First-principles data

We ran GGA-PBEsol on Mg<sub>2</sub>HgZn<sub>3</sub>Te<sub>6</sub> (P3m1) (keeping the Cd<sub>2</sub>HgZn<sub>3</sub>Te<sub>6</sub> lattice) and found that its lowest zone-centre optic mode frequency (negative when imaginary) is 19.12 cm^-1.
When SrMg<sub>5</sub>Sb<sub>4</sub> (P-3m1) is calculated with r²SCAN, the formation energy from the elements is -0.7 eV atom⁻¹.
When the WPt<sub>3</sub>Cu<sub>2</sub>(110) surface (P4/mmm) (thickness t = 5.9 Å) is calculated with GGA-PBEsol, the specific surface energy is 2.5 J/m^2.
When Nb<sub>3</sub>SnS<sub>8</sub> (Cm) is calculated with rev-vdW-DF2, the computed bandgap is 0.0 eV.
We ran HSE on an interstitial O atom (O<sub>i</sub>) in 4H-silicon carbide and found that its metastable (-/2-) double acceptor level above the valence band is 1.64 eV and its metastable (-/2-) double acceptor level below the conduction band is 1.50 eV.
When C<sub>6</sub>H<sub>12</sub>CaO<sub>14</sub>P<sub>2</sub> (P-1) is calculated with r2SCAN+rVV10 shifted to the HSE06 gap, the long-wavelength refractive index is 1.61, the ε<sub>inf</sub> is 2.61, the n(589 nm) is 1.64, the long-wavelength birefringence is 0.236, the birefringence Δn at 589 nm is 0.265 and the V-number is 37.
When K2PrCl5 (potassium praseodymium chloride) (Pnma, #62) is calculated with HSE (remark: 4f levels left out), the computed bandgap is 6.1 eV.
When Ti<sub>3</sub>Se<sub>5</sub> (C2/c) (+2.4% [010] uniaxial strain) is calculated with r²SCAN, the longest Se–neighbour distance in the first coordination sphere is 2.665 Å and the average strain perpendicular to the loading direction is -0.569 %.